Calculated properties

Crystal & Symmetry & Theory & Result \\
\hline
orthorhombic CaPd$_{6}$Bi$_{6}$ & Immm & r2SCAN & R(450 nm) 55 %; R(550 nm) 64 %; R(633 nm) 64 %; R(650 nm) 63 % \\
BiScSe3 & P21/m & r2SCAN+rVV10 & r2SCAN Boltzmann-transport lattice thermal conductivity κ$_{l}$ along the best-conducting direction at room temperature 2.86 W/m-K \\